At the r2SCAN+U+rVV10 level, HfV2O5 (space group Cmcm) shows a unit cell volume (32 atoms) of 390.1 Å³ and a volume per atom of 12.19 Å³.
At the r2SCAN+D3(BJ) level, tetragonal MgBe2HgTe4 (space group P-42m) shows a unit cell volume of 221.4 Å³ and a number of atoms in the cell of 8.